First-principles data

InGaS3 [Cc] was studied in r2SCAN, where its volume of the unit cell (Z = 4) equals 491.0 Å³ and its volume per atom equals 24.55 Å³.
copper(II) sulphide [#216] was studied in PBE, where its volume of the unit cell (Z = 4) equals 143.3 Å³ and its volume per atom equals 17.91 Å³.
TlCaCl3 [Pnma] was studied in r2SCAN, where its volume of the unit cell equals 584.4 Å³ and its number of formula units Z equals 4.
Within PET-OMAD-S (machine-learned potential), Sr₃Zn₆Ga₃PbGe₂ [#42] is found to have a volume of the unit cell (60 atoms) of 1233 Å³ and a volume per atom of 20.56 Å³.
TlPb2LaBr8 [P2/m] was studied in r2SCAN+rVV10, where its volume of the unit cell equals 449.3 Å³ and its number of atoms in the cell equals 12.
Ti₃Ta₂ [#156] was studied in EAM (force field), where its volume of the unit cell equals 177.6 Å³, its number of atoms in the cell equals 10 and its volume per atom equals 17.76 Å³.
Within r2SCAN, HfTiZnB₂ [#38] is found to have a volume of the unit cell (10 atoms) of 121.1 Å³ and a volume per atom of 12.11 Å³.
Mn₃FeB₂C₂ [#6] was studied in MACE-MPA-0 (machine-learned potential) (remark: doubtful: it relaxed to a cell whose proportions differ from the given one's by over 8%), where its volume of the unit cell (8 atoms) equals 59.03 Å³.
Within r2SCAN+rVV10, Bi₄Ta₃IO₁₆ [#1] is found to have a volume of the unit cell of 332.6 Å³, a number of atoms in the cell of 24 and a volume per atom of 13.86 Å³.
Ba2YCu2Si2 [R-3m] was studied in r2SCAN+rVV10, where its volume of the unit cell (hexagonal axes) equals 584.6 Å³, its number of formula units Z equals 3 and its volume per atom equals 27.84 Å³.
Zr₂Nb₃SiCN₃ [#8] was studied in PBEsol, where its volume of the unit cell (20 atoms) equals 256.5 Å³ and its volume per atom equals 12.82 Å³.
Within r2SCAN, SrCa₁₄Mg [#123] is found to have a volume of the unit cell (Z = 1) of 678.1 Å³.
Within r2SCAN, TiPd₅Cu₂ [#139] is found to have a volume of the unit cell (Z = 2) of 224.3 Å³.
Ce₄OsGa [#15] was studied in r2SCAN+rVV10, where its volume of the unit cell (24 atoms) equals 563.5 Å³.
tetragonal thallium indium selenide was studied in r2SCAN, where its volume of the unit cell (16 atoms) equals 461.8 Å³ and its volume per atom equals 28.86 Å³.
ZnMn₃O₁₀ [#1] was studied in r2SCAN+U+rVV10, where its volume of the unit cell (28 atoms) equals 356.4 Å³ and its volume per atom equals 12.73 Å³.